Calculated properties

Ca8PdCu2 (space group Cm) | r²SCAN | plasma frequency: 2.59 eV | rms Fermi velocity: 3.38 ×10⁵ m/s | resistivity times mean free path: 26.7 ×10⁻¹⁶ Ω m² | lowest plasma frequency: 2.27 eV | highest plasma frequency: 2.81 eV | resistivity times mean free path along best axis: 24.2 ×10⁻¹⁶ Ω m²
MgIr2In4 (space group R-3m) | r²SCAN | plasma frequency: 4.82 eV | rms Fermi velocity: 6.79 ×10⁵ m/s | resistivity times mean free path: 15.4 ×10⁻¹⁶ Ω m² | lowest plasma frequency: 3.82 eV | highest plasma frequency: 5.25 eV | resistivity times mean free path along best axis: 13.8 ×10⁻¹⁶ Ω m²
Ba2Pd6ZnGe (space group C2/m) | r²SCAN | plasma frequency: 2.81 eV | rms Fermi velocity: 4.76 ×10⁵ m/s | resistivity times mean free path: 31.3 ×10⁻¹⁶ Ω m² | lowest plasma frequency: 2.42 eV | highest plasma frequency: 3.06 eV | resistivity times mean free path along best axis: 26.2 ×10⁻¹⁶ Ω m²
Ni2MnTe6 (space group C2/m) | r2SCAN+rVV10 | plasma frequency: 3.22 eV | rms Fermi velocity: 4.38 ×10⁵ m/s | resistivity times mean free path: 22.6 ×10⁻¹⁶ Ω m² | lowest plasma frequency: 2.56 eV | highest plasma frequency: 3.80 eV | resistivity times mean free path along best axis: 17.0 ×10⁻¹⁶ Ω m²
ZnMn4S8 (space group F-43m) | r²SCAN | plasma frequency: 2.13 eV | rms Fermi velocity: 3.10 ×10⁵ m/s | resistivity times mean free path: 36.6 ×10⁻¹⁶ Ω m² | spin polarisation of current: 100 %
GaV4S8 (space group F-43m) | r²SCAN | plasma frequency: 1.00 eV | rms Fermi velocity: 1.72 ×10⁵ m/s | resistivity times mean free path: 89.8 ×10⁻¹⁶ Ω m² | spin polarisation of current: -100 %
InMoS2 (space group P63/mmc) | r2SCAN+rVV10 | plasma frequency: 5.68 eV | rms Fermi velocity: 8.33 ×10⁵ m/s | resistivity times mean free path: 14.7 ×10⁻¹⁶ Ω m² | lowest plasma frequency: 4.14 eV | highest plasma frequency: 6.31 eV | resistivity times mean free path along best axis: 13.9 ×10⁻¹⁶ Ω m²
La2NiPdN (space group P4/mmm) | r²SCAN | plasma frequency: 3.91 eV | rms Fermi velocity: 4.27 ×10⁵ m/s | resistivity times mean free path: 15.2 ×10⁻¹⁶ Ω m² | lowest plasma frequency: 3.63 eV | highest plasma frequency: 4.41 eV | resistivity times mean free path along best axis: 11.8 ×10⁻¹⁶ Ω m²
TiNi6Zn3 (space group P21/m) | r²SCAN | plasma frequency: 2.98 eV | rms Fermi velocity: 3.04 ×10⁵ m/s | resistivity times mean free path: 18.5 ×10⁻¹⁶ Ω m² | lowest plasma frequency: 2.17 eV | highest plasma frequency: 3.37 eV | resistivity times mean free path along best axis: 15.1 ×10⁻¹⁶ Ω m²
Ti3PN2 (space group P63/mmc) | r²SCAN | plasma frequency: 4.44 eV | rms Fermi velocity: 3.46 ×10⁵ m/s | resistivity times mean free path: 9.53 ×10⁻¹⁶ Ω m² | lowest plasma frequency: 4.06 eV | highest plasma frequency: 5.13 eV | resistivity times mean free path along best axis: 7.77 ×10⁻¹⁶ Ω m²
PdGeTe4 (space group P2/m) | r2SCAN+rVV10 | plasma frequency: 5.56 eV | rms Fermi velocity: 8.74 ×10⁵ m/s | resistivity times mean free path: 14.5 ×10⁻¹⁶ Ω m² | lowest plasma frequency: 5.29 eV | highest plasma frequency: 6.03 eV | resistivity times mean free path along best axis: 12.5 ×10⁻¹⁶ Ω m²
AgV2S4 (space group P3m1) | r2SCAN+rVV10 | plasma frequency: 1.36 eV | rms Fermi velocity: 2.01 ×10⁵ m/s | resistivity times mean free path: 53.8 ×10⁻¹⁶ Ω m² | lowest plasma frequency: 0.24 eV | highest plasma frequency: 1.66 eV | resistivity times mean free path along best axis: 36.2 ×10⁻¹⁶ Ω m²
Pd6Cu3Ag2 (space group R-3m) | r²SCAN | plasma frequency: 6.00 eV | rms Fermi velocity: 6.03 ×10⁵ m/s | resistivity times mean free path: 9.20 ×10⁻¹⁶ Ω m² | lowest plasma frequency: 4.64 eV | highest plasma frequency: 6.58 eV | resistivity times mean free path along best axis: 7.24 ×10⁻¹⁶ Ω m²
Ti3PtN (space group Cmcm) | r²SCAN | plasma frequency: 3.22 eV | rms Fermi velocity: 2.83 ×10⁵ m/s | resistivity times mean free path: 14.7 ×10⁻¹⁶ Ω m² | lowest plasma frequency: 2.33 eV | highest plasma frequency: 3.82 eV | resistivity times mean free path along best axis: 11.7 ×10⁻¹⁶ Ω m²
Ti2GeH (space group I4/mcm) | r²SCAN | plasma frequency: 3.28 eV | rms Fermi velocity: 3.40 ×10⁵ m/s | resistivity times mean free path: 16.0 ×10⁻¹⁶ Ω m² | lowest plasma frequency: 1.90 eV | highest plasma frequency: 5.00 eV | resistivity times mean free path along best axis: 7.18 ×10⁻¹⁶ Ω m²
NbAu4Zn (space group P4/mmm) | r²SCAN | plasma frequency: 6.59 eV | rms Fermi velocity: 7.69 ×10⁵ m/s | resistivity times mean free path: 9.61 ×10⁻¹⁶ Ω m² | lowest plasma frequency: 5.08 eV | highest plasma frequency: 7.23 eV | resistivity times mean free path along best axis: 8.17 ×10⁻¹⁶ Ω m²